First-principles data

## SrGeTeO6 (space group P312)
r2SCAN results
volume of the conventional unit cell (9 atoms): 121.6 Å³

## GaRu₂Er₃Ge₂ (space group Cmcm, orthorhombic)
r2SCAN results
unit-cell volume (Z = 4): 630.4 Å³

## SnAl₂ZnLa (space group I4mm, tetragonal)
PBEsol results
unit cell volume: 214.7 Å³
number of formula units Z: 2

## La8Ti5Tc3O28 (space group R-3m)
r2SCAN+U results
conventional cell volume (hexagonal axes, Z = 3): 1727 Å³

## Bi₃AsSe₂ (space group C2/c, monoclinic)
PBEsol results
unit cell volume: 646.3 Å³
number of formula units Z: 4

## Pt4Cu (space group I4/m)
CHGNet 0.3.0 (machine-learned potential) results
unit cell volume (Z = 2): 150.2 Å³

## Zn4OTe2S (space group I-4)
HSE06+D3 results
unit-cell volume (16 atoms): 326.6 Å³
volume per atom: 20.41 Å³

## Fe2Ni4LiZnAl4 (space group Pm)
MACE-MPA-0 (machine-learned potential) results
unit cell volume: 144.0 Å³
number of formula units Z: 1